Within EAM (force field), tetragonal Ni2Pt4CoFe (No. 139) is found to have a unit-cell volume of 203.6 Å³ and a number of formula units Z of 2. Within DFT (PBEsol), SrCuP (P63/mmc) is found to have a unit-cell volume (6 atoms) of 120.4 Å³. Within PBE+D3(BJ), rhombohedral BiMnSbTe4 (No. 160) is found to have a unit-cell volume (hexagonal axes) of 625.1 Å³, a number of atoms in the cell of 21 and a volume per atom of 29.77 Å³. Within r2SCAN+D3(BJ)-ATM, tetragonal SnHg2GeAs4 (No. 82) is found to have a unit-cell volume of 425.6 Å³, a number of atoms in the cell of 16 and a volume per atom of 26.60 Å³. SrSc2SiO6 (P4/nmm) was studied in DFT (r2SCAN), where its unit-cell volume (20 atoms) equals 215.6 Å³. Ta2Co3Rh3 (Pmmm) was studied in DFT (r2SCAN), where its unit-cell volume equals 107.4 Å³ and its number of atoms in the cell equals 8. hcp Li (P63/mmc) was studied in DFT (PBE), where its unit-cell volume (2 atoms) equals 40.20 Å³. Within rVV10, CaIrO3 (Cmcm) is found to have a unit-cell volume (20 atoms) of 234.6 Å³ and a volume per atom of 11.73 Å³. Within r2SCAN+D3(BJ), trigonal SbSeBr (No. 156) is found to have a unit-cell volume of 89.46 Å³, a number of atoms in the cell of 3 and a volume per atom of 29.82 Å³. monoclinic Co2Sc3 (No. 12) was studied in DFT (r2SCAN), where its unit-cell volume equals 361.8 Å³ and its number of formula units Z equals 4. hcp Cu (P63/mmc) was studied in DFT (PBEsol), where its unit-cell volume equals 22.49 Å³, its number of atoms in the cell equals 2 and its volume per atom equals 11.24 Å³. rhombohedral Al2In4P3As3 (No. 146) was studied in DFT (r2SCAN), where its unit-cell volume (hexagonal axes, 36 atoms) equals 903.8 Å³. Within DFT (PBEsol), tetragonal CoIrGe (No. 129) is found to have a unit-cell volume (Z = 2) of 78.30 Å³ and a volume per atom of 13.05 Å³. Within SevenNet-l3i5 (machine-learned potential), β-Sn is found to have a unit-cell volume (4 atoms) of 113.5 Å³ and a volume per atom of 28.36 Å³. Within DFT (PBEsol), Heusler HfCo2Sn (Fm-3m) is found to have a unit-cell volume of 234.3 Å³ and a number of atoms in the cell of 16. Within DFT (LDA), monoclinic Al4N3As (No. 8) is found to have a unit-cell volume of 202.9 Å³ and a number of formula units Z of 2.